Simulation summary

Within r²SCAN+rVV10, Lu2PoS2 in Immm is found to have a centre of gravity of the occupied S 3p states with respect to the top of the valence band of -3.16 eV.
Conduction-band electrons in B1 ErAs was studied in r²SCAN + SOC (remark: The undoped crystal's own electrons and holes change the coefficient by 10 μV/K or more up to 10²⁰ per cm³ at 300 K, up to 10²¹ at 600 K and up to 10²¹ at 900 K, and the second set's often at heavier doping and lower temperature too. Those values hang on the overlap, and on giving electrons and holes the same relaxation time. r2SCAN can close a real gap. In the DFT code and without spin-orbit coupling, HSE06 gives these bands no gap), where its thermopower at 300 K for a doping level of 1e+18 cm⁻³ equals -7 μV K⁻¹, its thermopower at 300 K for a doping level of 1e+19 cm⁻³ equals -8 μV K⁻¹, its thermopower at 300 K for a doping level of 1e+20 cm⁻³ equals -9 μV K⁻¹ and its thermopower at 300 K for a doping level of 1e+21 cm⁻³ equals -12 μV K⁻¹.